TiPd₅Al₂ (space group I4/mmm) was studied in DFT (r2SCAN), where its Fermi-level density of states equals 0.35 per eV per atom.
Mg3CdO4 (space group P3m1) was studied in SevenNet-l3i5+D3(BJ) (machine-learned potential), where its C44 equals 28.32 GPa, its Hill-averaged Poisson ratio equals 0.361, its polycrystalline longitudinal elastic wave velocity v_l equals 6.304 km/s, its speed of sound (shear waves, polycrystal) equals 2.943 km/s and its Θ_D (elastic) equals 418.8 K.
ErNiSb (100) with a KCl (100) overlayer was studied in r2SCAN+rVV10 with HSE06 band edges (remark: 4f levels left out), where its valence band lineup (KCl measured from ErNiSb) equals -5.78 eV and its conduction band lineup (KCl measured from ErNiSb) equals 0.414 eV.
P on S's site in Cs2Ba3Cu2Sb2S10 (space group C2/m) (site 8j at 0.06 0.14 0.74) was studied in r2SCAN+rVV10 with HSE06 band edges, where its transition level ε(2-/3-) measured from the VBM equals 1.74 eV and its transition level ε(2-/3-) measured down from the CBM equals 0.67 eV.
LTT La₂CoO₄ was studied in hybrid DFT (HSE06), where its computed energy band gap equals 2.92 eV.
Within DFT (r2SCAN), BaZn₃(BO₃)₂F₂ (space group P-3) is found to have a ∂E_g/∂p of 58.1 meV/GPa, a computed dE_g/d ln V of -4.58 eV, a computed derivative of the smallest direct gap with respect to ln V of -3.56 eV and a bulk modulus of elasticity of 78.8 GPa.
C₁₇H₁₁NO (space group Pc) was studied in r2SCAN+rVV10, where its electric field gradient V_zz at O equals 14.6 ×10²¹ V/m², its oxygen electric field gradient (EFG) asymmetry parameter equals 0.35, its magnitude of the O quadrupole coupling constant equals 9.03 MHz, its O NQR frequency ν_NQR (highest line) equals 2.65 MHz, its electric field gradient V_zz at N equals -7.74 ×10²¹ V/m² and its nitrogen electric field gradient (EFG) asymmetry parameter equals 0.09.
Y3Ag4InS8 (space group C2/m) was studied in DFT (r2SCAN), where its computed largest spacing between adjacent energy levels near the Fermi level equals 1.446 eV and its computed HOMO-LUMO gap equals 1.446 eV.